Computed values

| Crystal | Space group | Theory | Result |
|---|---|---|---|
| AgPdTe<sub>4</sub> | P2/m | r²SCAN+rVV10 | single-crystal elastic constant C44 23.9 GPa; single-crystal elastic constant C55 31.2 GPa; single-crystal elastic constant C66 36.4 GPa; single-crystal elastic constant C15 11.5 GPa; single-crystal elastic constant C25 20.1 GPa; single-crystal elastic constant C35 -0.1 GPa |
| Ho<sub>3</sub>SbO<sub>3</sub> | C2/m | r²SCAN | single-crystal elastic constant C11 176 GPa; single-crystal elastic constant C12 84.0 GPa; single-crystal elastic constant C13 68.1 GPa; single-crystal elastic constant C22 214 GPa; single-crystal elastic constant C23 83.8 GPa; single-crystal elastic constant C33 164 GPa |